DFT results

crystal, space group, theory, electronic heat capacity coefficient [mJ/(mol K²)]
Ti3InN (titanium indium nitride), Pm-3m, PBEsol+DMFT, 14.670
TaRu2P2 (tantalum ruthenium phosphide), P-3m1, PBEsol+DMFT, 9.285